{"compound": "Ga4SnO8", "space_group": "#12", "method": "r2SCAN", "elongation of the equilibrium crystal shape": 1.26, "flatness of the equilibrium crystal shape": 1.33, "dominant facet family's share of the equilibrium crystal shape (ECS) area [%]": 42, "weighted surface energy γ̄ (Wulff shape) [J m⁻²]": 1.15, "energy of formation of a 5 nm nanocrystal [eV/atom]": -1.912, "equilibrium crystal shape (ECS) sphericity Ψ": 0.863}
{"compound": "Sr6ScGa(BO3)6", "space_group": "R-3", "method": "r2SCAN", "elongation of the equilibrium crystal shape": 1.18, "flatness of the equilibrium crystal shape": 1, "dominant facet family's share of the equilibrium crystal shape (ECS) area [%]": 24, "weighted surface energy γ̄ (Wulff shape) [J m⁻²]": 1.07, "energy of formation of a 5 nm nanocrystal [eV/atom]": -2.944, "equilibrium crystal shape (ECS) sphericity Ψ": 0.95}
{"compound": "cadmium tetraphosphide (CdP4)", "space_group": "#14", "method": "r2SCAN+rVV10", "elongation of the equilibrium crystal shape": 1.04, "flatness of the equilibrium crystal shape": 1.3, "dominant facet family's share of the equilibrium crystal shape (ECS) area [%]": 21, "weighted surface energy γ̄ (Wulff shape) [J m⁻²]": 0.78, "energy of formation of a 5 nm nanocrystal [eV/atom]": -0.009, "equilibrium crystal shape (ECS) sphericity Ψ": 0.94}
{"compound": "Ti6Al2C", "space_group": "#225", "method": "r2SCAN", "elongation of the equilibrium crystal shape": 1, "flatness of the equilibrium crystal shape": 1, "dominant facet family's share of the equilibrium crystal shape (ECS) area [%]": 60, "weighted surface energy γ̄ (Wulff shape) [J m⁻²]": 1.914, "energy of formation of a 5 nm nanocrystal [eV/atom]": -0.215, "equilibrium crystal shape (ECS) sphericity Ψ": 0.93}
{"compound": "Fe7Ir", "space_group": "#187", "method": "r2SCAN", "elongation of the equilibrium crystal shape": 1.02, "flatness of the equilibrium crystal shape": 1, "dominant facet family's share of the equilibrium crystal shape (ECS) area [%]": 27, "weighted surface energy γ̄ (Wulff shape) [J m⁻²]": 2.15, "energy of formation of a 5 nm nanocrystal [eV/atom]": 0.296, "equilibrium crystal shape (ECS) sphericity Ψ": 0.98}
{"compound": "ZrTiCu", "space_group": "#107", "method": "r2SCAN", "elongation of the equilibrium crystal shape": 1, "flatness of the equilibrium crystal shape": 1.109, "dominant facet family's share of the equilibrium crystal shape (ECS) area [%]": 39, "weighted surface energy γ̄ (Wulff shape) [J m⁻²]": 1.96, "energy of formation of a 5 nm nanocrystal [eV/atom]": 0.158, "equilibrium crystal shape (ECS) sphericity Ψ": 0.96}
{"compound": "Mn2CrSbO6", "space_group": "P21/c", "method": "r2SCAN+U", "elongation of the equilibrium crystal shape": 1.073, "weighted surface energy γ̄ (Wulff shape) [J m⁻²]": 1.28, "energy of formation of a 5 nm nanocrystal [eV/atom]": -1.888}
{"compound": "ThCu2Sn2", "space_group": "P4/nmm", "method": "r2SCAN", "elongation of the equilibrium crystal shape": 1.05, "flatness of the equilibrium crystal shape": 1, "dominant facet family's share of the equilibrium crystal shape (ECS) area [%]": 29, "weighted surface energy γ̄ (Wulff shape) [J m⁻²]": 1.06, "energy of formation of a 5 nm nanocrystal [eV/atom]": -0.200, "equilibrium crystal shape (ECS) sphericity Ψ": 0.97}